DFT results

CoAlB [I4/mmm] was studied in r2SCAN, where its density ρ equals 5.15 g/cm3, its signed distance to the hull of all other phases (positive above) equals 290 meV per atom, its atomisation energy per atom equals 4.90 eV/atom and its electronic density of states at the Fermi level N(E_F) equals 0.29 per eV per atom. Within r2SCAN, Ca2Li2O7Si2 [No. 178] is found to have an avg. Bader charge (Li) of 0.89 e, an avg. Bader charge (Ca) of 1.62 e, an avg. Bader charge (Si) of 3.30 e and an avg. Bader charge (O) of -1.66 e. Ba2Pd3Sb4Sn [No. 115] was studied in r2SCAN+rVV10, where its resistivity–mean free path product along the worst axis equals 101 ×10⁻¹⁶ Ω m². Within HSE06, the Ba(3d5/2) photoemission peak of Ba3O13V4 [No. 15] is found to have an E_B referred to the valence-band maximum (VBM) of 772.97 eV. Tl6WCl12 [R-3] was studied in r2SCAN+rVV10, where its occupation n_6s per Tl atom equals 1.9, its VBM-referenced center of mass of the occupied Tl 6s partial DOS equals -3.29 eV, its occupation n_6p per Tl atom equals 0.9, its occupation n_5d per W atom equals 4.3, its occupation n_3p per Cl atom equals 5.3 and its VBM-referenced center of mass of the occupied Cl 3p partial DOS equals -2.71 eV. Mo2Ta3V [No. 123] was studied in r2SCAN, where its mean atomic volume equals 16.5 A^3/atom. Within PBEsol, Rb3CoH6 [Fm-3m] is found to have a Hill-averaged shear modulus G_H of 15.71 GPa, a VRH Young's modulus of 39.11 GPa, a C11 of 51.65 GPa, a C12 of 12.54 GPa and a C44 of 13.56 GPa. Within r2SCAN, In3AlN4 [Cm] is found to have a percent change in lattice parameter a per 1% change in volume of 0.32, a Δb/b (%) per 1% ΔV/V of 0.36 and a linear strain along c (%) per 1% increase in volume of 0.33.